{"formula": "ZnIn2Se2S2", "sg": "C2", "xc": "r2SCAN+rVV10 and r2SCAN", "electron Frohlich coupling": 0.508, "electron polaron binding [meV]": 15, "electron polaron mass [m_e]": 0.19, "hole Frohlich coupling": 0.926, "hole polaron binding [meV]": 28, "mean longitudinal polar phonon [meV]": 30}
{"formula": "pseudobrookite-type aluminum titanate", "xc": "r²SCAN", "electron Frohlich coupling": 3.90, "electron polaron binding [meV]": 383, "electron polaron mass [m_e]": 7.3, "hole Frohlich coupling": 2.48, "hole polaron binding [meV]": 240, "hole polaron mass [m_e]": 2.0}
{"formula": "TlSmSe2", "sg": "R-3m", "xc": "r2SCAN+rVV10 and r2SCAN", "electron Frohlich coupling": 2.22, "electron polaron binding [meV]": 45, "electron polaron mass [m_e]": 1.3, "hole Frohlich coupling": 1.19, "hole polaron binding [meV]": 24, "hole polaron mass [m_e]": 0.33}
{"formula": "NaCl-type cesium fluoride", "xc": "r²SCAN", "electron Frohlich coupling": 4.45, "electron polaron binding [meV]": 140, "electron polaron mass [m_e]": 1.3, "hole Frohlich coupling": 11.6, "mean longitudinal polar phonon [meV]": 29}
{"formula": "SrLa2O4", "sg": "Pnma", "xc": "r²SCAN", "electron Frohlich coupling": 3.57, "electron polaron binding [meV]": 214, "electron polaron mass [m_e]": 2.7, "mean longitudinal polar phonon [meV]": 57}
{"formula": "K4PbO4", "sg": "P-1", "xc": "r²SCAN", "electron Frohlich coupling": 3.08, "electron polaron binding [meV]": 126, "electron polaron mass [m_e]": 1.1, "mean longitudinal polar phonon [meV]": 39}
{"formula": "tetragonal zinc diphosphide", "xc": "r²SCAN", "electron Frohlich coupling": 0.254, "electron polaron binding [meV]": 8.3, "electron polaron mass [m_e]": 1.1, "hole Frohlich coupling": 0.158, "hole polaron binding [meV]": 5.2, "hole polaron mass [m_e]": 0.55}
{"formula": "Sm3AgSiS7", "sg": "P63", "xc": "r²SCAN", "electron Frohlich coupling": 1.60, "electron polaron binding [meV]": 53, "electron polaron mass [m_e]": 1.2, "hole Frohlich coupling": 1.75, "hole polaron binding [meV]": 58, "hole polaron mass [m_e]": 1.4}
{"formula": "Zn2VO3(PO4)", "sg": "Cm", "xc": "r²SCAN", "electron Frohlich coupling": 7.46, "hole Frohlich coupling": 4.12, "hole polaron binding [meV]": 257, "mean longitudinal polar phonon [meV]": 58}
{"formula": "CaB2C2", "sg": "I4/mcm", "xc": "r²SCAN", "electron Frohlich coupling": 0.339, "electron polaron binding [meV]": 26, "electron polaron mass [m_e]": 0.66, "hole Frohlich coupling": 0.340, "hole polaron binding [meV]": 26, "hole polaron mass [m_e]": 0.56}
{"formula": "magnesium orthotellurate", "sg": "R-3", "xc": "r²SCAN", "electron Frohlich coupling": 1.83, "electron polaron binding [meV]": 148, "electron polaron mass [m_e]": 0.63, "mean longitudinal polar phonon [meV]": 79}
{"formula": "Ca4Bi2O9", "sg": "P-3c1", "xc": "r²SCAN", "electron Frohlich coupling": 1.66, "electron polaron binding [meV]": 107, "electron polaron mass [m_e]": 0.70, "mean longitudinal polar phonon [meV]": 63}
{"formula": "In2AlAs3", "sg": "I-4m2", "xc": "r2SCAN+rVV10 and r2SCAN", "electron Frohlich coupling": 0.095, "electron polaron binding [meV]": 3.0, "electron polaron mass [m_e]": 0.061, "hole Frohlich coupling": 0.218, "hole polaron binding [meV]": 7.0, "hole polaron mass [m_e]": 0.36}
{"formula": "Cu2Al2TeSe3", "sg": "C2", "xc": "r²SCAN", "electron Frohlich coupling": 0.212, "electron polaron binding [meV]": 8.3, "electron polaron mass [m_e]": 0.17, "hole Frohlich coupling": 0.407, "hole polaron binding [meV]": 16, "mean longitudinal polar phonon [meV]": 39}
{"formula": "Sr3P4O13", "sg": "P-1", "xc": "r²SCAN", "electron Frohlich coupling": 3.82, "electron polaron binding [meV]": 170, "electron polaron mass [m_e]": 1.2, "hole Frohlich coupling": 17.2, "mean longitudinal polar phonon [meV]": 42}
{"formula": "Ba3Te4O11", "sg": "P-1", "xc": "r²SCAN", "electron Frohlich coupling": 6.39, "mean longitudinal polar phonon [meV]": 33}
{"formula": "glaserite-type K3NaCr2O8", "xc": "r²SCAN", "electron Frohlich coupling": 14.6, "mean longitudinal polar phonon [meV]": 27}
{"formula": "tetragonal silicon disulfide", "sg": "I-42d", "xc": "r²SCAN", "electron Frohlich coupling": 0.754, "electron polaron binding [meV]": 42, "electron polaron mass [m_e]": 0.59, "hole Frohlich coupling": 1.16, "hole polaron binding [meV]": 64, "hole polaron mass [m_e]": 1.5}
{"formula": "Al4As2O9", "sg": "Pbam", "xc": "r²SCAN", "electron Frohlich coupling": 2.13, "electron polaron binding [meV]": 189, "electron polaron mass [m_e]": 1.2, "hole Frohlich coupling": 5.14, "mean longitudinal polar phonon [meV]": 86}
{"formula": "BaCaGe", "sg": "Pnma", "xc": "r²SCAN", "electron Frohlich coupling": 0.602, "electron polaron binding [meV]": 10, "electron polaron mass [m_e]": 0.36, "hole Frohlich coupling": 1.03, "hole polaron binding [meV]": 18, "hole polaron mass [m_e]": 1.0}
{"formula": "Ag4TiTe4", "sg": "I-42m", "xc": "r2SCAN+rVV10 and r2SCAN", "electron Frohlich coupling": 0.331, "electron polaron binding [meV]": 5.9, "electron polaron mass [m_e]": 1.0, "hole Frohlich coupling": 0.301, "hole polaron binding [meV]": 5.4, "hole polaron mass [m_e]": 0.84}
{"formula": "Ba2MgAsP", "sg": "Cmc21", "xc": "r2SCAN+rVV10 and r2SCAN", "electron Frohlich coupling": 1.03, "electron polaron binding [meV]": 29, "electron polaron mass [m_e]": 0.55, "hole Frohlich coupling": 1.18, "hole polaron binding [meV]": 33, "hole polaron mass [m_e]": 0.75}
{"formula": "defect chalcopyrite zinc gallium selenide", "xc": "r²SCAN", "electron Frohlich coupling": 0.411, "electron polaron binding [meV]": 12, "electron polaron mass [m_e]": 0.18, "hole Frohlich coupling": 0.879, "hole polaron binding [meV]": 26, "mean longitudinal polar phonon [meV]": 29}
{"formula": "indium oxybromide", "sg": "Pmmn", "xc": "r2SCAN+rVV10 and r2SCAN", "electron Frohlich coupling": 1.35, "electron polaron binding [meV]": 52, "electron polaron mass [m_e]": 0.36, "mean longitudinal polar phonon [meV]": 38}